Calculated properties

Ag2TiS3 (Cmc21)
functional: PET-OMat-S (machine-learned potential)
conventional cell volume (24 atoms): 551.8 Å³

tetragonal Tl3CuF6 (#139)
functional: r2SCAN+U
volume of the conventional unit cell (20 atoms): 332.8 Å³

Rb4SeS (P4/mmm)
functional: rev-vdW-DF2
volume of the unit cell: 243.1 Å³
number of formula units Z: 1

orthorhombic Sc3Ti2GeSi4 (#63)
functional: PBE
unit cell volume (Z = 4): 680.8 Å³
volume per atom: 17.02 Å³